Computed values

With DFT (r2SCAN), we obtain for Li₄SnP₆O₁₈ (P1, triclinic) a field gradient Vzz (Sn) of -9.81 ×10²¹ V/m² and a field gradient's asymmetry (Sn) of 0.67. With hybrid DFT (HSE06), we obtain for Bi₆MgO₈(SO₄)₂ (C2, monoclinic) a computed least direct gap of 4.32 eV, a computed band gap with spin-orbit coupling of 3.98 eV and a computed least direct gap with spin-orbit coupling of 3.99 eV. With r2SCAN+SOC, we obtain for conduction-band electrons in Bi₆O₈S (R3̄, rhombohedral) a Seebeck coefficient at 600 K (doping 1e+18 per cm³) of -607 μV/K, a Seebeck coefficient at 600 K (doping 1e+19 per cm³) of -409 μV/K, a Seebeck coefficient at 600 K (doping 1e+20 per cm³) of -218 μV/K and a Seebeck coefficient at 600 K (doping 1e+21 per cm³) of -65 μV/K. With DFT (r2SCAN), we obtain for the (010) surface of Ti3AlO (Cmcm) (ending in half a plane of O over Ti) an outer atoms move out from slab middle (O) of -0.18 Å. With DFT (LDA), we obtain for the ScCuOS (112̄0) surface (R3̄m, rhombohedral) (7.2 Å film) a computed band gap of 1.02 eV. Calculations on yttrium platinum indium germanide (Y₂Pt₄In₃Ge) (P4̄m2, tetragonal) with DFT (r2SCAN) yield a bulk modulus of 119 GPa. Calculations on LiGdHg₅Cd₅Te₆Se₆ (P1, triclinic) with r2SCAN+rVV10 yield a shear modulus of 11 GPa and a Young's modulus of 31 GPa. With DFT (r2SCAN), we obtain for V₅W₄Al intermetallic (P4/mmm, tetragonal) a resistivity times mean free path along worst axis of 62.4 ×10⁻¹⁶ Ω m². Calculations on V8O9 (R-3c) with r2SCAN+U yield an energy of formation of -2.21 eV per atom. With DFT (r2SCAN), we obtain for Cu2Ta4O11 (C2/c) an energy of formation of -2.60 eV per atom. Calculations on ScZr5N6 (C2/m) with DFT (r2SCAN) yield an interband ε2 (3 eV) of 0.63 and an interband ε2 (5 eV) of 5.3. Calculations on Ce₂PdIn₈ intermetallic (P4/mmm, tetragonal) with DFT (r2SCAN) yield an energy of formation of -0.56 eV per atom.